Simulation summary

compound	symmetry	case	method	remark	result
CsIO3	R3m	-0.8% biaxial strain in the (0001) plane	r2SCAN	doubtful: two programs disagree under PBEsol	mean nearest-neighbour (NN) spacing 2.093 angstrom; shortest bond length from O to its first coordination sphere 1.813 angstrom; longest O–X distance (X = first-shell neighbor) 1.813 angstrom
Ta2Se	P4/nmm	-3% biaxial strain in the (001) plane, other dimensions held	r2SCAN+D3(BJ)	-	mean nearest-neighbour (NN) spacing 2.672 angstrom; shortest bond length from Se to its first coordination sphere 2.615 angstrom; longest Se–X distance (X = first-shell neighbor) 2.888 angstrom
ZnRb2GeSe4	I-42m	-3% biaxial strain in the (100) plane, other dimensions held	r2SCAN	-	mean nearest-neighbour (NN) spacing 2.596 angstrom; shortest bond length from Zn to its first coordination sphere 2.483 angstrom; longest Zn–X distance (X = first-shell neighbor) 2.483 angstrom
B2 LiAg	-	on the lattice of AgZn	PBEsol	-	mean nearest-neighbour (NN) spacing 2.698 angstrom; average of the 8 shortest interatomic distances from the Li site 2.698 angstrom
BaAl2Ga2 intermetallic	I4/mmm	on the lattice of BaAl2Sn2	PBEsol	-	mean nearest-neighbour (NN) spacing 2.943 angstrom; average of the 4 shortest interatomic distances from the Ga site 2.770 angstrom
AgCuAl intermetallic	P21/m	(010) surface plane, 11.0 Å film	r2SCAN	-	mean nearest-neighbour (NN) spacing 2.633 angstrom; extent of the slab's atomic coordinates along the surface normal 9.137 angstrom; shortest nearest-neighbor distance 2.557 angstrom
ordered BeGeP1.5Sb0.5	C2	on the lattice of Be2Ge2P3As	r2SCAN	-	mean nearest-neighbour (NN) spacing 2.195 angstrom; average of the 4 shortest interatomic distances from the Sb site 2.445 angstrom
Ga2S2Te	I41md	+1% uniaxial strain along [100], other dimensions held	HSE06	-	mean nearest-neighbour (NN) spacing 2.352 angstrom; shortest bond length from Ga to its first coordination sphere 2.299 angstrom; longest Ga–X distance (X = first-shell neighbor) 2.566 angstrom
LiZrRhSn intermetallic	F-43m	-2.25% biaxial strain in the (001) plane, other dimensions held	r2SCAN	-	mean nearest-neighbour (NN) spacing 2.748 angstrom; shortest bond length from Sn to its first coordination sphere 2.748 angstrom; longest Sn–X distance (X = first-shell neighbor) 2.748 angstrom
potassium iridium oxide K2IrO4	C2/m	(001) surface plane, 17.4 Å film	r2SCAN	-	mean nearest-neighbour (NN) spacing 2.117 angstrom; extent of the slab's atomic coordinates along the surface normal 15.16 angstrom; shortest nearest-neighbor distance 1.813 angstrom
ordered RuGe0.2Si0.8	P4/mmm	(110) surface plane, 6.2 Å film	r2SCAN	-	mean nearest-neighbour (NN) spacing 2.479 angstrom; extent of the slab's atomic coordinates along the surface normal 4.774 angstrom; shortest nearest-neighbor distance 2.447 angstrom
iridium gallium germanide IrGaGe2	Cmcm	(110) surface plane, 10.7 Å film	r2SCAN	-	mean nearest-neighbour (NN) spacing 2.481 angstrom; extent of the slab's atomic coordinates along the surface normal 9.397 angstrom; shortest nearest-neighbor distance 2.413 angstrom